compound  space group  system  functional  WF [eV]
MnFeSn₄ intermetallic  I422  (112) surface  r²SCAN  4.2